First-principles data

Q: What does r2SCAN+rVV10 give for P4/mmm MnGa(001) on Pnma YScO3(100) (remark: this method failed a lab check: work of separation)?
A: The interface separation energy is 1.76 J/m2.